barium zinc germanide (BaZnGe) in P6$_{3}$/mmc, hexagonal, conduction electrons
functional: r2SCAN + SOC
remark: The undoped crystal's own electrons and holes change the coefficient by 10 μV/K or more up to 10²¹ per cm³ at 300 K, up to 10²¹ at 600 K and up to 10²¹ at 900 K, and the second set's often at heavier doping and lower temperature too. Those values hang on the overlap, and on giving electrons and holes the same relaxation time. r2SCAN can close a real gap. HSE06 gives these bands no gap
thermopower S with 1e+18 carriers/cm³ at 900 K: -1 μV K⁻¹
thermopower S with 1e+20 carriers/cm³ at 900 K: -3 μV K⁻¹
thermopower S with 1e+21 carriers/cm³ at 900 K: -18 μV K⁻¹

YPS in Pnma, holes
functional: HSE06 + SOC
thermopower S with 1e+18 carriers/cm³ at 900 K: -144 μV K⁻¹
thermopower S with 1e+19 carriers/cm³ at 900 K: 484 μV K⁻¹
thermopower S with 1e+20 carriers/cm³ at 900 K: 333 μV K⁻¹
thermopower S with 1e+21 carriers/cm³ at 900 K: 152 μV K⁻¹

rhombohedral KZn4Sb3O12 in R3, No. 146, mobile holes (h⁺)
functional: r2SCAN + SOC
remark: The holes are so heavy that they may hop rather than move in bands, which the calculation assumes
thermopower S with 1e+18 carriers/cm³ at 900 K: 889 μV K⁻¹
thermopower S with 1e+19 carriers/cm³ at 900 K: 691 μV K⁻¹
thermopower S with 1e+20 carriers/cm³ at 900 K: 493 μV K⁻¹
thermopower S with 1e+21 carriers/cm³ at 900 K: 294 μV K⁻¹

GaAlS3 in Cc, holes
functional: r2SCAN + SOC
thermopower S with 1e+18 carriers/cm³ at 900 K: 762 μV K⁻¹
thermopower S with 1e+19 carriers/cm³ at 900 K: 564 μV K⁻¹
thermopower S with 1e+20 carriers/cm³ at 900 K: 366 μV K⁻¹
thermopower S with 1e+21 carriers/cm³ at 900 K: 169 μV K⁻¹

Ti(CO$_{3}$)$_{2}$ in P2$_{1}$/c, monoclinic, valence-band holes
functional: HSE06 + SOC
thermopower S with 1e+18 carriers/cm³ at 900 K: 824 μV K⁻¹
thermopower S with 1e+19 carriers/cm³ at 900 K: 626 μV K⁻¹
thermopower S with 1e+20 carriers/cm³ at 900 K: 428 μV K⁻¹
thermopower S with 1e+21 carriers/cm³ at 900 K: 233 μV K⁻¹

orthorhombic Sr2Ge in Pnma, holes
functional: HSE06 + SOC
thermopower S with 1e+18 carriers/cm³ at 900 K: 81 μV K⁻¹
thermopower S with 1e+19 carriers/cm³ at 900 K: 476 μV K⁻¹
thermopower S with 1e+20 carriers/cm³ at 900 K: 299 μV K⁻¹
thermopower S with 1e+21 carriers/cm³ at 900 K: 133 μV K⁻¹

intermetallic PrAuSn in P6$_{3}$mc, hexagonal, valence-band holes
functional: r2SCAN + SOC
remark: The undoped crystal's own electrons and holes change the coefficient by 10 μV/K or more up to 10²⁰ per cm³ at 300 K, up to 10²⁰ at 600 K and up to 10²⁰ at 900 K, and the second set's often at heavier doping and lower temperature too. Those values, of which some even have their sign reversed, hang on the overlap, and on giving electrons and holes the same relaxation time. r2SCAN can close a real gap. In the DFT code and without spin-orbit coupling, HSE06 gives these bands no gap
thermopower S with 1e+18 carriers/cm³ at 900 K: -20 μV K⁻¹
thermopower S with 1e+19 carriers/cm³ at 900 K: -19 μV K⁻¹
thermopower S with 1e+20 carriers/cm³ at 900 K: -12 μV K⁻¹
thermopower S with 1e+21 carriers/cm³ at 900 K: 39 μV K⁻¹

sodium zinc oxide (Na$_{2}$Zn$_{2}$O$_{3}$) in P2$_{1}$/c, monoclinic, conduction electrons
functional: r2SCAN + SOC
thermopower S with 1e+18 carriers/cm³ at 900 K: -477 μV K⁻¹
thermopower S with 1e+19 carriers/cm³ at 900 K: -282 μV K⁻¹
thermopower S with 1e+20 carriers/cm³ at 900 K: -116 μV K⁻¹

Ca(NH$_{2}$)$_{2}$ in P2$_{1}$/c, monoclinic, valence-band holes
functional: r2SCAN + SOC
thermopower S with 1e+18 carriers/cm³ at 900 K: 821 μV K⁻¹
thermopower S with 1e+19 carriers/cm³ at 900 K: 622 μV K⁻¹
thermopower S with 1e+20 carriers/cm³ at 900 K: 424 μV K⁻¹
thermopower S with 1e+21 carriers/cm³ at 900 K: 226 μV K⁻¹

Rb$_{2}$Mg(H$_{2}$P$_{2}$O$_{7}$)$_{2}$·2H$_{2}$O in P$\bar{1}$, triclinic, conduction electrons
functional: r2SCAN + SOC
thermopower S with 1e+18 carriers/cm³ at 900 K: -551 μV K⁻¹
thermopower S with 1e+19 carriers/cm³ at 900 K: -354 μV K⁻¹
thermopower S with 1e+20 carriers/cm³ at 900 K: -170 μV K⁻¹

Ba$_{3}$Te$_{2}$O$_{9}$ in P6$_{3}$/mmc, hexagonal, conduction electrons
functional: r2SCAN + SOC
thermopower S with 1e+18 carriers/cm³ at 900 K: -548 μV K⁻¹
thermopower S with 1e+19 carriers/cm³ at 900 K: -350 μV K⁻¹
thermopower S with 1e+20 carriers/cm³ at 900 K: -164 μV K⁻¹

PtSnSe in Pca21, electrons
functional: HSE06 + SOC
thermopower S with 1e+18 carriers/cm³ at 900 K: -249 μV K⁻¹
thermopower S with 1e+19 carriers/cm³ at 900 K: -377 μV K⁻¹
thermopower S with 1e+20 carriers/cm³ at 900 K: -217 μV K⁻¹
thermopower S with 1e+21 carriers/cm³ at 900 K: -93 μV K⁻¹

bismuth zinc titanium oxide (Bi$_{2}$ZnTiO$_{6}$) in Cm, monoclinic, conduction electrons
functional: r2SCAN + SOC
thermopower S with 1e+18 carriers/cm³ at 900 K: -561 μV K⁻¹
thermopower S with 1e+19 carriers/cm³ at 900 K: -364 μV K⁻¹
thermopower S with 1e+20 carriers/cm³ at 900 K: -186 μV K⁻¹
thermopower S with 1e+21 carriers/cm³ at 900 K: -109 μV K⁻¹

scandium iridium fluoride (ScIrF$_{6}$) in R$\bar{3}$, rhombohedral, valence-band holes
functional: HSE06 + SOC
remark: The holes are so heavy that they may hop rather than move in bands, which the calculation assumes
thermopower S with 1e+18 carriers/cm³ at 900 K: 837 μV K⁻¹
thermopower S with 1e+19 carriers/cm³ at 900 K: 639 μV K⁻¹
thermopower S with 1e+20 carriers/cm³ at 900 K: 440 μV K⁻¹
thermopower S with 1e+21 carriers/cm³ at 900 K: 239 μV K⁻¹

intermetallic TiFeRhAl in F$\bar{4}$3m, cubic, valence-band holes
functional: r2SCAN + SOC
remark: The undoped crystal's own electrons and holes change the coefficient by 10 μV/K or more up to 10¹⁹ per cm³ at 600 K and up to 10²⁰ at 900 K, and the second set's often at heavier doping and lower temperature too. Those values hang on the gap, and on giving electrons and holes the same relaxation time. HSE06 gives these bands a gap of 1.28 eV
thermopower S with 1e+18 carriers/cm³ at 900 K: 58 μV K⁻¹
thermopower S with 1e+19 carriers/cm³ at 900 K: 85 μV K⁻¹
thermopower S with 1e+20 carriers/cm³ at 900 K: 193 μV K⁻¹
thermopower S with 1e+21 carriers/cm³ at 900 K: 99 μV K⁻¹

yttrium gold oxide (YAuO$_{3}$) in Pbcm, orthorhombic, valence-band holes
functional: HSE06 + SOC
thermopower S with 1e+18 carriers/cm³ at 900 K: 811 μV K⁻¹
thermopower S with 1e+19 carriers/cm³ at 900 K: 612 μV K⁻¹
thermopower S with 1e+20 carriers/cm³ at 900 K: 414 μV K⁻¹
thermopower S with 1e+21 carriers/cm³ at 900 K: 217 μV K⁻¹